First-principles data

With r2SCAN, we obtain for the barium mercury phosphide Ba2HgP2 [P4/mbm, #127] a magnetic moment per atom of 0.0 μ_B/atom. With r2SCAN, we obtain for LiCuCoF6 [P42nm] a magnetic moment per atom of 0.0 μ_B/atom. With r2SCAN+rVV10, we obtain for LiSnCl3 [R3c] a magnetic moment per atom of 0.0 μ_B/atom. Calculations on LiInSe2 [P-42c] with r2SCAN yield a magnetic moment per atom of 0.0 μ_B/atom. With r2SCAN, we obtain for the silver rhenium oxide Ag5Re3O12 [P321, #150] a magnetic moment per atom of 0.0 μ_B/atom. Calculations on the lithium thallium oxide LiTlO2 [P3m1, #156] with r2SCAN yield a magnetic moment per atom of 0.0 μ_B/atom. Calculations on C2H12B10 [C2/m, #12] with r2SCAN+rVV10 yield a magnetic moment per atom of 0.0 μ_B/atom. With PBE, we obtain for the hafnium aluminum carbide Hf2Al3C4 [P63/mmc, #194] a magnetic moment per atom of 0.0 μ_B/atom. Calculations on Ba4TiGe3O12 [P1, #1] with HSE06 yield a magnetic moment per atom of 0.0 μ_B/atom. With PBE, we obtain for HgSe [P63/mmc] a magnetic moment per atom of 0.0 μ_B/atom. With PBE, we obtain for intermetallic CoZnGa2 [P42nm, #102] a magnetic moment per atom of 0.0 μ_B/atom. Calculations on the potassium hafnium oxide K2HfO3 [Cmcm, #63] with r2SCAN yield a magnetic moment per atom of 0.0 μ_B/atom.